DFT results

Crystal & Space group & Functional & Remark & Result \\
\hline
W$_{4}$O$_{11}$Cl$_{2}$ & P6mm & r2SCAN & - & conventional cell volume (Z = 3) 931.8 Å³; volume per atom 18.27 Å³ \\
brannerite-type magnesium metavanadate & - & HSEsol & it relaxed far from the starting structure & conventional cell volume (18 atoms) 229.7 Å³ \\
ScGe$_{2}$GaTe$_{5}$ & P3m1 & rVV10 & - & conventional cell volume (Z = 1) 265.4 Å³ \\
ordered AgCl$_{0.75}$Br$_{0.25}$ & Pm$\bar{3}$m & vdW-DF-cx & - & conventional cell volume 169.0 Å³; number of atoms in the cell 8 \\
Sc2S2Te & P-3m1 & r2SCAN & - & conventional cell volume 115.0 Å³; number of atoms in the cell 5; volume per atom 23.01 Å³ \\
tantalum(III) nitride & P6$_{3}$/mmc & LAK & - & conventional cell volume (4 atoms) 44.26 Å³ \\
Zr$_{4}$ZnGa$_{3}$ & Pmm2 & r2SCAN & - & conventional cell volume (8 atoms) 153.8 Å³; volume per atom 19.22 Å³ \\
CdCuAl$_{4}$O$_{8}$ & F$\bar{4}$3m & MACE-MPA-0 (machine-learned potential) & - & conventional cell volume (56 atoms) 578.6 Å³ \\
Ta$_{2}$Ga$_{2}$C & P6$_{3}$/mmc & r2SCAN & - & conventional cell volume (10 atoms) 153.7 Å³ \\
Co$_{12}$Zn$_{2}$Sb$_{3}$P$_{4}$ & P$\bar{6}$ & PBE & - & conventional cell volume (Z = 1) 272.8 Å³ \\
NiAg$_{4}$ & I4/m & HSE06 & - & conventional cell volume 161.8 Å³; number of atoms in the cell 10 \\
Fe$_{3}$N$_{4}$ & Fd$\bar{3}$m & PBEsol & - & conventional cell volume 482.4 Å³; number of formula units Z 8 \\